CaScCu4 (F-43m) | r²SCAN | avg. Bader charge (Ca) 1.27 e | avg. Bader charge (Sc) 1.45 e | avg. Bader charge (Cu) -0.68 e